compound & space group & method & result \\
\hline
Pb$_{5}$STe$_{3}$Se & Imm2 & HSE06 & cell volume 638.0 Å³; number of formula units Z 2; volume per atom 31.90 Å³ \\
CuGeAsSe & R3m & PBEsol & cell volume (hexagonal axes, 12 atoms) 257.4 Å³; volume per atom 21.45 Å³ \\
SnSi2C3 & I-4m2 & SCAN & cell volume (12 atoms) 144.6 Å³ \\
Li$_{3}$Zn & Fm-3m & PBEsol & cell volume (Z = 4) 253.7 Å³ \\
Zr2CN & P4/mmm & r2SCAN & cell volume (4 atoms) 50.20 Å³; volume per atom 12.55 Å³ \\
zinc-blende AlP & F-43m & PET-MAD-S 1.6 (machine-learned potential) & cell volume (Z = 4) 164.2 Å³ \\
YNiAl & P-62m & PBE & cell volume (9 atoms) 164.4 Å³; volume per atom 18.27 Å³ \\
Ba$_{3}$AgBiO$_{6}$ & R-3c & r2SCAN & cell volume (hexagonal axes, Z = 6) 1156 Å³ \\
D019 WIr3 & P63/mmc & r2SCAN & cell volume (8 atoms) 115.5 Å³ \\
V$_{2}$W$_{2}$O$_{11}$ & R-3m & r²SCAN+D4 & cell volume (hexagonal axes, Z = 3) 626.4 Å³; volume per atom 13.92 Å³ \\
ZnCrSe$_{2}$ & I-42d & PBE & cell volume (16 atoms) 384.0 Å³ \\
SnSiO4 & P21212 & r2SCAN & cell volume (12 atoms) 116.3 Å³ \\